{"formula": "Ga2Au9Sr3", "sg": "Immm", "xc": "r2SCAN", "average partial charge on strontium by Bader partitioning [e]": 1.47, "average partial charge on gold by Bader partitioning [e]": -0.59, "average partial charge on gallium by Bader partitioning [e]": 0.47}
{"formula": "RhYC2", "sg": "Amm2", "xc": "r2SCAN", "average partial charge on yttrium by Bader partitioning [e]": 1.91, "average partial charge on rhodium by Bader partitioning [e]": -0.27, "average partial charge on carbon by Bader partitioning [e]": -0.82}
{"formula": "SmNi2P2", "sg": "I4/mmm", "xc": "r2SCAN", "average partial charge on samarium by Bader partitioning [e]": 1.59, "average partial charge on nickel by Bader partitioning [e]": -0.02, "average partial charge on phosphorus by Bader partitioning [e]": -0.77}
{"formula": "Nb2Ru3Al", "sg": "Cmmm", "xc": "r2SCAN", "average partial charge on niobium by Bader partitioning [e]": 1.22, "average partial charge on ruthenium by Bader partitioning [e]": -1.43, "average partial charge on aluminum by Bader partitioning [e]": 1.85}
{"formula": "P3TeO9", "sg": "Cc", "xc": "r2SCAN", "average partial charge on phosphorus by Bader partitioning [e]": 3.88, "average partial charge on tellurium by Bader partitioning [e]": 2.07, "average partial charge on oxygen by Bader partitioning [e]": -1.52}
{"formula": "ScSe5", "sg": "Cmcm", "xc": "r²SCAN+rVV10", "average partial charge on scandium by Bader partitioning [e]": 1.70, "average partial charge on selenium by Bader partitioning [e]": -0.34}
{"formula": "ZnY6Si2", "sg": "Immm", "xc": "r2SCAN", "average partial charge on yttrium by Bader partitioning [e]": 1.08, "average partial charge on zinc by Bader partitioning [e]": -2.35, "average partial charge on silicon by Bader partitioning [e]": -2.07}
{"formula": "OsCoYb2O6", "sg": "P-1", "xc": "r²SCAN+U", "average partial charge on ytterbium by Bader partitioning [e]": 1.95, "average partial charge on cobalt by Bader partitioning [e]": 1.42, "average partial charge on osmium by Bader partitioning [e]": 2.23, "average partial charge on oxygen by Bader partitioning [e]": -1.26}
{"formula": "Y2PtB10", "sg": "Pbam", "xc": "r2SCAN", "average partial charge on yttrium by Bader partitioning [e]": 1.91, "average partial charge on platinum by Bader partitioning [e]": -0.80, "average partial charge on boron by Bader partitioning [e]": -0.30}
{"formula": "CoLa3Sb", "sg": "Pm-3m", "xc": "r²SCAN+rVV10", "average partial charge on lanthanum by Bader partitioning [e]": 1.05, "average partial charge on cobalt by Bader partitioning [e]": -1.29, "average partial charge on antimony by Bader partitioning [e]": -1.86}
{"formula": "BeMgS2", "sg": "P-4m2", "xc": "r2SCAN", "average partial charge on magnesium by Bader partitioning [e]": 1.67, "average partial charge on beryllium by Bader partitioning [e]": 1.68, "average partial charge on sulfur by Bader partitioning [e]": -1.67}
{"formula": "In3PdBa4", "sg": "Pmm2", "xc": "r2SCAN", "average partial charge on barium by Bader partitioning [e]": 1.13, "average partial charge on palladium by Bader partitioning [e]": -1.34, "average partial charge on indium by Bader partitioning [e]": -1.06}